{"formula": "PdPtF6", "sg": "P21/c", "xc": "r2SCAN", "upper limit of the phonon spectrum [1/cm]": 611, "frequency of the uppermost LO branch as q → 0 [1/cm]": 611, "phonon band centre [1/cm]": 291, "first-moment Debye temperature [K]": 558, "largest gap in the vibrational density of states (VDOS) [1/cm]": 183, "ZPVE [meV/atom]": 54.1}
{"formula": "ZnRh₂Te₄", "sg": "Fd3̄m, #227", "xc": "r2SCAN+rVV10", "remark": "may be too low, without LO-TO splitting", "upper limit of the phonon spectrum [1/cm]": 232}